At the r²SCAN+rVV10 level, Sc$_{2}$CF$_{2}$ in R$\bar{3}$m (for T = 300 K) shows a median speed (heat carriers along the best direction) of 3.9 km/s and a median lifetime (heat carriers along the best direction) of 7.5 ps. According to r²SCAN+rVV10, rhombohedral yttrium oxide chloride (for T = 300 K) has a median speed (heat carriers along the worst direction) of 1.8 km/s and a median lifetime (heat carriers along the worst direction) of 70 ps.